DFT results

NiZrSnO6 [P312] was studied in r2SCAN+U+rVV10, where its net moment equals 0.00 μB per atom.

Ca3BN3 [P4/mmm] was studied in hybrid DFT (HSE06), where its electronic permittivity equals 4.53, its refractive index equals 2.13, its birefringence equals 0.317, its reflectance below the gap equals 0.130 and its electronic polarisability equals 13.2 Å³ per formula unit.

Within DFT (r2SCAN), chalcopyrite magnesium silicon phosphide (at T = 300 K) is found to have a cubic forces at classical thermal displacements percent of harmonic of 17, a four phonon percent of heat carrying phonons scattering of 7 and a tunnelling percent of conductivity of 1.

Y3H2 [P63/mmc] was studied in r2SCAN+rVV10, where its density equals 4.36 g/cm³, its energy above competing phases equals 19 meV/atom, its cohesive energy equals 4.02 eV/atom and its states at Fermi level equals 0.53 per eV per atom.